DFT results

r2SCAN predicts that monoclinic La2RhZn [#10] has a nearest neighbours (La–Rh) of 2.84 Å and a nearest neighbours (La–Zn) of 3.23 Å.